trigonal LuZr2N2 in P-3m1 by r2SCAN => cell volume V 75.25 Å³, number of atoms in the cell 5
hcp In in P63/mmc by HSE12s+SOC => unit cell volume 53.58 Å³, number of atoms in the cell 2
rhombohedral PbZrO3 in R-3c by MACE-MPA-0 (machine-learned potential) => unit cell volume (hexagonal axes) 439.1 Å³, number of atoms in the cell 30
monoclinic Zn3S2Se in Cc by PET-OMat-S (machine-learned potential) => volume of the conventional unit cell 510.7 Å³, number of formula units Z 4, volume per atom 21.28 Å³